Formula, Symmetry, Method, Result
SrLaMg2Co, P4/mmm, r²SCAN, EFG V_zz (Sr) 0.29 ×10²¹ V/m²; Sr-site field-gradient asymmetry parameter 0.00; Sr quadrupolar coupling magnitude 2.14 MHz; highest ν_NQR(Sr) 0.356 MHz; EFG V_zz (La) 5.90 ×10²¹ V/m²; La-site field-gradient asymmetry parameter 0.00
YAu8Zn2, C2/m, r²SCAN, EFG V_zz (Y) -2.15 ×10²¹ V/m²; Y-site field-gradient asymmetry parameter 0.21; EFG V_zz (Zn) 2.26 ×10²¹ V/m²; Zn-site field-gradient asymmetry parameter 0.17; Zn quadrupolar coupling magnitude 6.66 MHz; highest ν_NQR(Zn) 1.99 MHz
K2Li3I5, C2/m, r²SCAN+rVV10, EFG V_zz (K) 0.21 ×10²¹ V/m²; K-site field-gradient asymmetry parameter 0.51; K quadrupolar coupling magnitude 0.301 MHz; highest ν_NQR(K) 0.157 MHz
Ni6GaTe2, I4mm, r²SCAN, EFG V_zz (Ga) -1.10 ×10²¹ V/m²; Ga-site field-gradient asymmetry parameter 0.00; Ga quadrupolar coupling magnitude 4.57 MHz; highest ν_NQR(Ga) 2.28 MHz
TlAg(SO4)2, C2/m, r²SCAN, EFG V_zz (Tl) -2.31 ×10²¹ V/m²; Tl-site field-gradient asymmetry parameter 0.10; EFG V_zz (Ag) -4.81 ×10²¹ V/m²; Ag-site field-gradient asymmetry parameter 0.55; EFG V_zz (S) -2.81 ×10²¹ V/m²; S-site field-gradient asymmetry parameter 0.04
La2Pd6GeB, R-3m, r²SCAN, EFG V_zz (La) 0.37 ×10²¹ V/m²; La-site field-gradient asymmetry parameter 0.00; La quadrupolar coupling magnitude 1.87 MHz; highest ν_NQR(La) 0.400 MHz; EFG V_zz (Pd) 10.4 ×10²¹ V/m²; Pd-site field-gradient asymmetry parameter 0.52
CsCdScF6, Imma, r²SCAN, EFG V_zz (Cs) 0.69 ×10²¹ V/m²; Cs-site field-gradient asymmetry parameter 0.44; Cs quadrupolar coupling magnitude 0.057 MHz; highest ν_NQR(Cs) 0.012 MHz; EFG V_zz (Cd) 7.35 ×10²¹ V/m²; Cd-site field-gradient asymmetry parameter 0.73
ScGeSi, Cmcm, r²SCAN, EFG V_zz (Sc) -0.58 ×10²¹ V/m²; Sc-site field-gradient asymmetry parameter 0.28; Sc quadrupolar coupling magnitude 3.09 MHz; highest ν_NQR(Sc) 0.657 MHz; EFG V_zz (Ge) -10.9 ×10²¹ V/m²; Ge-site field-gradient asymmetry parameter 0.04
Ta5Mn, P4/mmm, r²SCAN, EFG V_zz (Mn) -3.24 ×10²¹ V/m²; Mn-site field-gradient asymmetry parameter 0.00; Mn quadrupolar coupling magnitude 25.9 MHz; highest ν_NQR(Mn) 7.77 MHz
YOBr, P4/nmm, r²SCAN+rVV10, EFG V_zz (Y) 7.64 ×10²¹ V/m²; Y-site field-gradient asymmetry parameter 0.00; EFG V_zz (O) 1.00 ×10²¹ V/m²; O-site field-gradient asymmetry parameter 0.00; O quadrupolar coupling magnitude 0.621 MHz; highest ν_NQR(O) 0.186 MHz
TlCrWO6, P312, r²SCAN+U, EFG V_zz (W) 10.2 ×10²¹ V/m²; W-site field-gradient asymmetry parameter 0.00; EFG V_zz (O) 5.34 ×10²¹ V/m²; O-site field-gradient asymmetry parameter 0.86; O quadrupolar coupling magnitude 3.31 MHz; highest ν_NQR(O) 0.894 MHz
La8As3Te4S, R-3m, r²SCAN+rVV10, EFG V_zz (As) -0.81 ×10²¹ V/m²; As-site field-gradient asymmetry parameter 0.96; As quadrupolar coupling magnitude 6.09 MHz; highest ν_NQR(As) 3.48 MHz; EFG V_zz (S) 0.27 ×10²¹ V/m²; S-site field-gradient asymmetry parameter 0.00
Sr2CuAuAs2, P-6m2, r²SCAN, EFG V_zz (Sr) -1.00 ×10²¹ V/m²; Sr-site field-gradient asymmetry parameter 0.00; Sr quadrupolar coupling magnitude 7.39 MHz; highest ν_NQR(Sr) 1.23 MHz; EFG V_zz (Cu) 8.82 ×10²¹ V/m²; Cu-site field-gradient asymmetry parameter 0.00
Li10Se4S, R-3m, r²SCAN, EFG V_zz (S) -1.40 ×10²¹ V/m²; S-site field-gradient asymmetry parameter 0.00; S quadrupolar coupling magnitude 2.34 MHz; highest ν_NQR(S) 1.17 MHz
Sr2FeMoO6, P21/c, r²SCAN+U, EFG V_zz (Mo) 5.67 ×10²¹ V/m²; Mo-site field-gradient asymmetry parameter 0.33; Mo quadrupolar coupling magnitude 3.02 MHz; highest ν_NQR(Mo) 0.888 MHz
Hf4NbSn3, I4/mcm, r²SCAN, EFG V_zz (Hf) -3.33 ×10²¹ V/m²; Hf-site field-gradient asymmetry parameter 0.58; Hf quadrupolar coupling magnitude 271 MHz; highest ν_NQR(Hf) 56.1 MHz; EFG V_zz (Nb) -5.25 ×10²¹ V/m²; Nb-site field-gradient asymmetry parameter 0.00
Na2NiH6, Fm-3m, r²SCAN, EFG V_zz (Na) 0.00 ×10²¹ V/m²; EFG V_zz (Ni) 0.00 ×10²¹ V/m²; EFG V_zz (H) 1.14 ×10²¹ V/m²; H-site field-gradient asymmetry parameter 0.00; H quadrupolar coupling magnitude 0.079 MHz; highest ν_NQR(H) 0.059 MHz
La2FeZnN, P4/mmm, r²SCAN, EFG V_zz (Zn) 0.30 ×10²¹ V/m²; Zn-site field-gradient asymmetry parameter 0.00; Zn quadrupolar coupling magnitude 0.872 MHz; highest ν_NQR(Zn) 0.262 MHz; EFG V_zz (N) -0.57 ×10²¹ V/m²; N-site field-gradient asymmetry parameter 0.00
MnCoSi, P-62m, r²SCAN, EFG V_zz (Mn) -1.21 ×10²¹ V/m²; Mn-site field-gradient asymmetry parameter 0.08; Mn quadrupolar coupling magnitude 9.66 MHz; highest ν_NQR(Mn) 2.89 MHz; EFG V_zz (Co) 1.89 ×10²¹ V/m²; Co-site field-gradient asymmetry parameter 0.84
Hf2CuGa, Amm2, r²SCAN, EFG V_zz (Cu) 4.83 ×10²¹ V/m²; Cu-site field-gradient asymmetry parameter 0.25; Cu quadrupolar coupling magnitude 25.7 MHz; highest ν_NQR(Cu) 13.0 MHz; EFG V_zz (Ga) 7.68 ×10²¹ V/m²; Ga-site field-gradient asymmetry parameter 0.05
C12H32Se2Si4, P-1, r²SCAN+rVV10, EFG V_zz (Se) -61.4 ×10²¹ V/m²; Se-site field-gradient asymmetry parameter 0.52
TlCdFe2I8, P1, r²SCAN+U+rVV10, EFG V_zz (Tl) -8.11 ×10²¹ V/m²; Tl-site field-gradient asymmetry parameter 0.24; EFG V_zz (Cd) -3.28 ×10²¹ V/m²; Cd-site field-gradient asymmetry parameter 0.58
Na2UO2(BO3), Cmcm, r²SCAN+U, EFG V_zz (Na) -1.17 ×10²¹ V/m²; Na-site field-gradient asymmetry parameter 0.95; Na quadrupolar coupling magnitude 2.93 MHz; highest ν_NQR(Na) 1.67 MHz; EFG V_zz (B) 2.51 ×10²¹ V/m²; B-site field-gradient asymmetry parameter 0.06
Li3CeSb2, P-3m1, r²SCAN, EFG V_zz (Sb) 1.64 ×10²¹ V/m²; Sb-site field-gradient asymmetry parameter 0.02; Sb quadrupolar coupling magnitude 21.5 MHz; highest ν_NQR(Sb) 6.46 MHz
Ba2Ag3ZnIn4, P-4m2, r²SCAN, EFG V_zz (Ba) 2.57 ×10²¹ V/m²; Ba-site field-gradient asymmetry parameter 0.02; Ba quadrupolar coupling magnitude 14.6 MHz; highest ν_NQR(Ba) 7.32 MHz; EFG V_zz (Zn) -0.67 ×10²¹ V/m²; Zn-site field-gradient asymmetry parameter 0.00
Cs2Tl2HgSe4, P-1, r²SCAN+rVV10, EFG V_zz (Cs) -4.49 ×10²¹ V/m²; Cs-site field-gradient asymmetry parameter 0.20; Cs quadrupolar coupling magnitude 0.372 MHz; highest ν_NQR(Cs) 0.079 MHz; EFG V_zz (Tl) -19.3 ×10²¹ V/m²; Tl-site field-gradient asymmetry parameter 0.82
CoSn3, P21/m, r²SCAN, EFG V_zz (Co) -3.10 ×10²¹ V/m²; Co-site field-gradient asymmetry parameter 0.57; Co quadrupolar coupling magnitude 31.5 MHz; highest ν_NQR(Co) 6.52 MHz
HfTiPd2Cu2In2, P-4m2, r²SCAN, EFG V_zz (Cu) -0.23 ×10²¹ V/m²; Cu-site field-gradient asymmetry parameter 0.28; Cu quadrupolar coupling magnitude 1.24 MHz; highest ν_NQR(Cu) 0.630 MHz
Ba4In2Se2S5, P4/mbm, r²SCAN+rVV10, EFG V_zz (In) 4.76 ×10²¹ V/m²; In-site field-gradient asymmetry parameter 0.59; In quadrupolar coupling magnitude 88.8 MHz; highest ν_NQR(In) 14.4 MHz; EFG V_zz (Se) -18.4 ×10²¹ V/m²; Se-site field-gradient asymmetry parameter 0.02
Tl2ZnSnTe4, I-42m, r²SCAN+rVV10, EFG V_zz (Tl) 2.76 ×10²¹ V/m²; Tl-site field-gradient asymmetry parameter 0.21; EFG V_zz (Zn) -0.053 ×10²¹ V/m²; Zn-site field-gradient asymmetry parameter 0.00; Zn quadrupolar coupling magnitude 0.157 MHz; highest ν_NQR(Zn) 0.047 MHz
Ra3Si6O12N2, P-3, r²SCAN, EFG V_zz (Si) -3.47 ×10²¹ V/m²; Si-site field-gradient asymmetry parameter 0.63; EFG V_zz (N) -3.53 ×10²¹ V/m²; N-site field-gradient asymmetry parameter 0.00; N quadrupolar coupling magnitude 1.74 MHz; highest ν_NQR(N) 1.31 MHz
Ni4Ga3Si, R3, r²SCAN, EFG V_zz (Ga) -5.43 ×10²¹ V/m²; Ga-site field-gradient asymmetry parameter 0.12; Ga quadrupolar coupling magnitude 22.5 MHz; highest ν_NQR(Ga) 11.3 MHz; EFG V_zz (Si) -3.69 ×10²¹ V/m²; Si-site field-gradient asymmetry parameter 0.00